DFT results

CrAmO3 (space group Pnma) by r2SCAN+U => Am atomic magnetic moment μ(Am) 5.45 Bohr magnetons
tetragonal Mn-Fe-Pd compound MnFe$_2$Pd$_9$ (space group P4/mmm, tetragonal) by r²SCAN => Mn atomic magnetic moment μ(Mn) 4.14 Bohr magnetons, Fe atomic magnetic moment μ(Fe) 3.55 Bohr magnetons
rhombohedral Cs$_2$LaCu$_3$F$_{12}$ (cesium lanthanum copper fluoride) (space group R$\bar{3}$m, rhombohedral) by r²SCAN => Cu atomic magnetic moment μ(Cu) 0.96 Bohr magnetons
rhombohedral Zr-Fe-Zn compound Zr$_2$FeZn$_3$ (space group R$\bar{3}$m, rhombohedral) by r²SCAN => Zr atomic magnetic moment μ(Zr) -0.64 Bohr magnetons, Fe atomic magnetic moment μ(Fe) 2.80 Bohr magnetons